Computed values

La3Ag8Al3 (space group #12) by r²SCAN => CIE L* 82, CIELAB a* (+ red, − green) -1, color parameter b* 5, C* value in CIELAB color space 5
Sc2Rh12P7 (space group #174) by r²SCAN => CIE L* 76, CIELAB a* (+ red, − green) -1, color parameter b* 0.00, C* value in CIELAB color space 1
MgPtAuZn (space group #119) by r²SCAN => CIE L* 81, CIELAB a* (+ red, − green) 6, color parameter b* 4, C* value in CIELAB color space 8
MgZnIn (space group P63/mmc) by r²SCAN => CIE L* 93, CIELAB a* (+ red, − green) 2, color parameter b* -1, C* value in CIELAB color space 2
Ti2Rh9Pd (space group #123) by r²SCAN => CIE L* 87, CIELAB a* (+ red, − green) 0.00, color parameter b* 2, C* value in CIELAB color space 2
Ag3Bi4O12 (space group Im-3) by r²SCAN => CIE L* 58, CIELAB a* (+ red, − green) 4, color parameter b* -5, C* value in CIELAB color space 6
Ba2PtZn3 (space group Fmmm) by r²SCAN => CIE L* 81, CIELAB a* (+ red, − green) -2, color parameter b* 17, C* value in CIELAB color space 17
CuAu9In2 (space group #123) by r²SCAN => CIE L* 84, CIELAB a* (+ red, − green) 5, color parameter b* 8, C* value in CIELAB color space 9